| crystal | symmetry | case | method | remark | result |
|---|---|---|---|---|---|
| cubic Cu7Si | Fm-3m, cubic | S at an interstitial site | r2SCAN | sensitive to the k-mesh, with the framework broken | binding energy of one added S atom -2.38 eV |
| Nb3AlC2 | P63/mmc | interstitial S | r2SCAN | - | binding energy of one added S atom -0.96 eV; volume that one added S atom takes up 15.6 Å³; change of the cell's net moment with one S atom added 0.00 μB |